Calculated properties

## LiCaMgSiN3 [C2/m]
r2SCAN meta-GGA results
volume per atom: 11.6 Å3/atom

## W₂MoS₆ [P6̄m2, no. 187]
r2SCAN+rVV10 shifted to the HSE06 gap results
static refractive index n(0): 3.30
clamped-ion dielectric permittivity ε(∞): 10.9
n(589 nm): 3.98
long-wavelength refractive-index anisotropy: 0.749
birefringence (λ = 589 nm): 1.443
photon energy hν at the 1 per micron onset of direct absorption: 2.14 eV

## X1-Ho₂SiO₅
r2SCAN meta-GGA results
C46: -19.2 GPa

## ZnCoMnF₆ [P3̄1c, no. 163]
r2SCAN+U results
Curie temperature (Tc): 45 K
molecular-field ordering temperature: 62 K
θCW: -58 K
energy width of the spin-wave spectrum: 11 meV
stiffness constant D in the magnon dispersion E = Dq²: 74 meV Å²
exchange stiffness: 0.55 pJ/m

## 4BS (Pb₅O₄(SO₄))
r2SCAN meta-GGA results
E_hull: 0.0 meV/atom
atomisation energy per atom: 4.25 eV atom⁻¹
crystal density: 7.79 g/cm3
energy of formation including the spin-orbit interaction: -1.321 eV atom⁻¹
experiment: density 8.15 g/cm³, formation enthalpy -1828.9 kJ/mol (298 K)

## GaAl₂Te₃ [C2/m, no. 12]
r2SCAN+rVV10 results
Ga 4s orbital occupancy per atom: 1.2
normalized first moment of the occupied Ga 4s projected density of states about the VBM: -6.17 eV
Ga 4p orbital occupancy per atom: 1.9
Al 3p orbital occupancy per atom: 1.9
Te 5s orbital occupancy per atom: 1.7
normalized first moment of the occupied Te 5s projected density of states about the VBM: -11.17 eV

## Ba₂CrMoO₆ [I4/mmm, no. 139]
r2SCAN+U results
shear modulus: 102 GPa
Young's modulus: 255 GPa
Poisson's ratio: 0.25
crystal density: 6.68 g/cm3
bulk modulus: 169 GPa
A^U: 0.02

## Pb₂Cu(OH)₄Cl₂ [P4mm, no. 99]
r2SCAN+U+rVV10 results
E_hull: 0.0 meV/atom
crystal density: 5.51 g/cm3
energy of formation including the spin-orbit interaction: -1.141 eV atom⁻¹
experiment: density 5.42 g/cm³ (diaboleite, single crystal, microbalance)